RuTiSr2O6 (P4/mmm, tetragonal) by DFT-r2SCAN (remark: other calculations of this phase find no net moment) => net magnetic moment 2.02 μB per formula unit